Computed values

SrNi4Ga2 (I4/mcm)
functional: r²SCAN
imaginary part of the interband dielectric function at 0.5 eV: 60
imaginary part of the interband dielectric function at 0.75 eV: 49
imaginary part of the interband dielectric function at 1 eV: 37
imaginary part of the interband dielectric function at 1.25 eV: 25
imaginary part of the interband dielectric function at 1.5 eV: 20
imaginary part of the interband dielectric function at 2 eV: 14